DFT results

r2SCAN+rVV10 with HSE06 band edges predicts that Pm-3m ScPt3(100) on P21/c ZnAs2(100) (remark: this method failed a lab check: a barrier's change between two metals on one substrate) has an n-type Schottky barrier of 0.51 eV and a p-type Schottky barrier of 0.37 eV.

r2SCAN with HSE06 band edges gives Ge(111) with a V₃Rh overlayer (remark: this method failed its lab check) an n-type Schottky barrier of 0.59 eV and a p-type Schottky barrier of 0.06 eV.

r2SCAN with hybrid band edges gives the amorphous Sc₀.₆Al₀.₄O₁.₅/Si interface (remark: a learned potential made the glass; this method failed its lab check) a conduction band discontinuity ΔE_c (positive if higher in Sc₀.₆Al₀.₄O₁.₅) of 1.591 eV and a valence band discontinuity ΔE_v (positive if higher in Si) of 3.744 eV.

r2SCAN with HSE06 band edges gives GaN(0001̄) with an YB₁₂ overlayer (remark: this method failed its lab check) an n-type Schottky barrier of -0.02 eV and a p-type Schottky barrier of 3.17 eV.

r2SCAN+rVV10 with HSE06 band edges gives rhombohedral perovskite-structured LaAlO₃(112̄0) with a Ba(110) overlayer an n-type Schottky barrier of 0.74 eV.

r2SCAN with hybrid band edges gives amorphous Sr0.7Zr0.3O1.3 on monolayer WS2 (remark: a learned potential made the glass; this method failed its lab check) a conduction band discontinuity ΔE_c (positive if higher in Sr₀.₇Zr₀.₃O₁.₃) of 3.346 eV and a valence band discontinuity ΔE_v (positive if higher in WS₂) of -0.35 eV.

r2SCAN+rVV10 with HSE06 band edges predicts that an α-W(110) contact on ferroelectric orthorhombic HfO₂(110), coincidence cell 3 (remark: this method failed a lab check: a barrier's change between two metals on one substrate) has an n-type Schottky barrier of 1.93 eV and a p-type Schottky barrier of 4.11 eV.

r2SCAN+rVV10 with HSE06 band edges predicts that β-YF3-structured YF₃(010) with an In(101) overlayer has an n-type Schottky barrier of 3.52 eV.

r2SCAN+rVV10 with HSE06 band edges gives a Pd₂B(010) contact on orthorhombic perovskite BaTiO₃(010) (remark: this method failed a lab check: a barrier's change between two metals on one substrate) an n-type Schottky barrier of 0.15 eV and a p-type Schottky barrier of 3.36 eV.

r2SCAN+rVV10 with HSE06 band edges predicts that a TiRu(100) contact on YScO₃(100) (remark: this method failed a lab check: a barrier's change between two metals on one substrate) has an n-type Schottky barrier of 1.69 eV and a p-type Schottky barrier of 4.62 eV.

r2SCAN with HSE06 band edges gives ZnO(0001̄) with a ScGa overlayer (remark: this method failed its lab check) an n-type Schottky barrier of 0.45 eV and a p-type Schottky barrier of 2.05 eV.

r2SCAN+rVV10 with HSE06 band edges gives Pm-3m HoMg(110) on Pnnm RuAs2(010) (remark: this method failed a lab check: a barrier's change between two metals on one substrate; 4f levels left out) an n-type Schottky barrier of 0.0682 eV and a p-type Schottky barrier of 0.930 eV.